{"formula": "Ti4GeC2P", "sg": "P-6m2", "xc": "LAK", "volume per atom [Å3/atom]": 13}